r²SCAN+U gives LiVSi$_{2}$O$_{6}$ in P2$_{1}$/c, no. 14 a size of the V NMR quadrupolar coupling C$_{Q}$ of 10.4 MHz and a position of the highest-frequency peak in the vanadium NQR spectrum of 2.23 MHz.
r2SCAN meta-GGA gives VFe$_{6}$Ge in P4/mmm, no. 123 a size of the Ge NMR quadrupolar coupling C$_{Q}$ of 3.37 MHz and a position of the highest-frequency peak in the germanium NQR spectrum of 0.562 MHz.
r²SCAN+rVV10 predicts that BiInSe$_{3}$ in Pnma, no. 62 has a size of the In NMR quadrupolar coupling C$_{Q}$ of 132 MHz and a position of the highest-frequency peak in the indium NQR spectrum of 21.2 MHz.
r2SCAN meta-GGA gives CrCoNi$_{6}$ in Amm2, no. 38 a size of the Co NMR quadrupolar coupling C$_{Q}$ of 31.1 MHz and a position of the highest-frequency peak in the cobalt NQR spectrum of 6.66 MHz.
r²SCAN+rVV10 gives Tl$_{2}$Ac$_{2}$ZrSe$_{6}$ in C2/m, no. 12 a size of the Zr NMR quadrupolar coupling C$_{Q}$ of 3.65 MHz and a position of the highest-frequency peak in the zirconium NQR spectrum of 1.07 MHz.
r2SCAN meta-GGA gives ordered Sr$_{0.5}$Ca$_{0.5}$FeAsF in P4mm, no. 99 a size of the Ca NMR quadrupolar coupling C$_{Q}$ of 0.873 MHz, a position of the highest-frequency peak in the calcium NQR spectrum of 0.187 MHz, an EFG V$_{zz}$ (Fe) of -2.43 ×10²¹ V/m², a η of the EFG at Fe of 0.57, an EFG V$_{zz}$ (F) of -1.63 ×10²¹ V/m² and a η of the EFG at F of 0.10.
r²SCAN+rVV10 gives C$_{14}$H$_{8}$N$_{2}$O$_{2}$ in P2$_{1}$/c, no. 14 a size of the N NMR quadrupolar coupling C$_{Q}$ of 3.92 MHz and a position of the highest-frequency peak in the nitrogen NQR spectrum of 2.95 MHz.
r²SCAN+U+rVV10 predicts that NiS$_{2}$O$_{6}$F$_{2}$ in P-3, no. 147 has a size of the S NMR quadrupolar coupling C$_{Q}$ of 13.1 MHz, a position of the highest-frequency peak in the sulfur NQR spectrum of 6.53 MHz, an EFG V$_{zz}$ (O) of 13.8 ×10²¹ V/m², a η of the EFG at O of 0.18, a size of the O NMR quadrupolar coupling C$_{Q}$ of 8.56 MHz and a position of the highest-frequency peak in the oxygen NQR spectrum of 2.55 MHz.
r2SCAN meta-GGA predicts that EuZnPH in P63mc has a size of the H NMR quadrupolar coupling C$_{Q}$ of 0.026 MHz and a position of the highest-frequency peak in the hydrogen NQR spectrum of 0.019 MHz.
r2SCAN meta-GGA predicts that CoPdSb in P4/nmm, no. 129 has a size of the Pd NMR quadrupolar coupling C$_{Q}$ of 69.2 MHz, a position of the highest-frequency peak in the palladium NQR spectrum of 20.7 MHz, an EFG V$_{zz}$ (Sb) of -7.67 ×10²¹ V/m², a η of the EFG at Sb of 0.00, a size of the Sb NMR quadrupolar coupling C$_{Q}$ of 101 MHz and a position of the highest-frequency peak in the antimony NQR spectrum of 30.2 MHz.
r²SCAN+U predicts that ZnNiTiO4 in P4122 has a size of the Ni NMR quadrupolar coupling C$_{Q}$ of 2.51 MHz, a position of the highest-frequency peak in the nickel NQR spectrum of 1.26 MHz, an EFG V$_{zz}$ (Ti) of -0.76 ×10²¹ V/m², a η of the EFG at Ti of 0.08, a size of the Ti NMR quadrupolar coupling C$_{Q}$ of 4.54 MHz and a position of the highest-frequency peak in the titanium NQR spectrum of 0.972 MHz.
r2SCAN meta-GGA predicts that ZnInSn in P-1 has a size of the In NMR quadrupolar coupling C$_{Q}$ of 105 MHz, a position of the highest-frequency peak in the indium NQR spectrum of 17.3 MHz, an EFG V$_{zz}$ (Sn) of -1.81 ×10²¹ V/m² and a η of the EFG at Sn of 0.38.